Task: estimate the DFT-r2SCAN result for monoclinic Sc6PtAs2Se3 in C2/m, no. 12 (remark: metallic, and in good metals electrons carry most of the heat).
Answer: bulk-to-shear modulus ratio 1.82, longitudinal sound velocity 5.12 km s⁻¹, sound velocity vT (shear mode) 2.88 km s⁻¹, mean sound velocity vm 3.21 km s⁻¹, Debye temperature 349 K and minimum lattice thermal conductivity κ_min 0.81 W m⁻¹ K⁻¹

Task: estimate the r2SCAN+U shifted to the HSE06 gap result for monoclinic TlUCl5 in C2/c, no. 15.
Answer: photon energy at which the direct absorption coefficient reaches 1 μm⁻¹ 4.24 eV, computed offset of the absorption onset above the band gap 0.91 eV, photon energy at which the direct absorption coefficient reaches 10 μm⁻¹ 4.61 eV, optical absorption coefficient for vertical transitions at a wavelength of 589 nm 0.00 per μm and η_max of an ideal 0.5 μm thick solar cell (direct transitions only) 0.1 %

Q: What does r2SCAN+rVV10 give for monoclinic K2ReI6 in P2_1/c, no. 14 (at 300 K)?
A: The phonon thermal conductivity along the a axis is 0.29 W m⁻¹ K⁻¹, the lattice thermal conductivity κl in the b direction is 0.34 W m⁻¹ K⁻¹ and the LTC along the c-axis is 0.33 W m⁻¹ K⁻¹.

Q: What does r2SCAN+U give for tetragonal Ba2CoSi2O7 in P-42_1m, no. 113 (at 600 K)?
A: The a-axis κph within one 100 nm crystallite is 1.4 W m⁻¹ K⁻¹, the grain-interior phonon thermal conductivity parallel to b at 100 nm grain size is 1.4 W m⁻¹ K⁻¹ and the c-axis κph within one 100 nm crystallite is 1.1 W m⁻¹ K⁻¹.

Q: What does DFT-r2SCAN give for rhombohedral CaC6?
A: The rms displacement of Ca along c at 298 K is 0.082 Å, the √⟨u_⊥c²⟩ of Ca at 298 K is 0.128 Å, the rms displacement of C along c at 298 K is 0.094 Å and the √⟨u_⊥c²⟩ of C at 298 K is 0.046 Å.

Q: What does r2SCAN+rVV10 with HSE06 band edges give for Se on S's site in TlSbP2S6 in P21 (site 2a at 0.17 0.41 0.52) (remark: further charges may be stable)?
A: The unpaired electron count at charge +1 is 1 and the unpaired electron count at charge 0 is 0.00.

Task: estimate the DFT-r2SCAN result for tetragonal ScZr4Zn5 in P4/mmm, no. 123.
Answer: unscreened Drude ħω_p 2.41 eV, lowest unscreened intraband plasma energy over electric-field directions 2.03 eV, lowest plasmon frequency 14.91 eV, percentage of solar radiation absorbed by an opaque slab 46 %, light transmittance τv of a 10 nm layer 19 % and spectral width of the indefinite-permittivity range 0.00 eV

Task: estimate the DFT-r2SCAN result for monoclinic Na2Al2OSe3 in C2, no. 5.
Answer: mean first-shell distance at the Al site 1.759 Å

Task: estimate the PET-OMat-S (machine-learned potential) result for tetragonal MgPt2Ga in I4/mmm, no. 139.
Answer: softest optical mode frequency at q = 0 (negative if unstable) 61.43 cm⁻¹

Q: What does DFT-r2SCAN give for rhombohedral Sc6Mg7 in R-3m, no. 166?
A: The spectral width of the indefinite-permittivity range is 0.00 eV and the absorptive part ε2 of the interband dielectric function averaged from 800 to 2500 nm is 31.

Task: estimate the DFT-r2SCAN result for Ni3Cu13 in Im-3m.
Answer: heat of formation 0.02 eV per atom

Q: What does DFT-HSE06 give for Ce4Te3S4 in C2/m?
A: The computed E_gap is 2.38 eV.

Task: estimate the DFT-r2SCAN result for Hf3Si in P42/n.
Answer: K0 133 GPa

Q: What does HSE12s give for Mn2N in Pbcn (spins ferromagnetic)?
A: The computed E_gap is 0.00 eV.

Q: What does DFT-r2SCAN give for Rh5PdIn6 in Cmmm?
A: The mean Bader effective charge QB of Rh is -0.70 e, the mean Bader effective charge QB of Pd is -0.57 e and the mean Bader effective charge QB of In is 0.68 e.

Q: What does DFT-r2SCAN give for InGaPAs in P2221?
A: The cell volume per atom is 24.2 Å^3/atom.